Calculated properties

We ran r2SCAN meta-GGA on fcc calcium (ISPIN = 1) and found that its E_f is 0.00 eV atom⁻¹.
When holes in InGeTe3 (R-3) is calculated with r²SCAN + spin-orbit coupling (remark: The undoped crystal's own electrons and holes change the coefficient by 10 μV/K or more up to 10¹⁹ per cm³ at 900 K, and the second set's often at heavier doping and lower temperature too. Those values hang on the gap, and on giving electrons and holes the same relaxation time. r2SCAN usually makes a gap too narrow. HSE06 gives these bands a gap of 0.95 eV), the 900 K Seebeck coefficient when doped to 1e+18 carriers per cubic centimeter is 19 μV K⁻¹, the 900 K Seebeck coefficient when doped to 1e+19 carriers per cubic centimeter is 429 μV K⁻¹, the 900 K Seebeck coefficient when doped to 1e+20 carriers per cubic centimeter is 288 μV K⁻¹ and the 900 K Seebeck coefficient when doped to 1e+21 carriers per cubic centimeter is 122 μV K⁻¹.
When ScIn2AlN4 (Cmmm) is calculated with SevenNet-0 (machine-learned potential), the lowest optical-branch frequency at the BZ center (negative for an imaginary mode) is -160.9 cm⁻¹.
When Ti3GeO8 (C222) is calculated with HSE06 hybrid DFT (remark: doubtful: it includes the strain energy of another functional's geometry), the ΔH_mix relative to TiO2 (I41/amd) and GeO2 (I41/amd) is 10.15 meV/atom.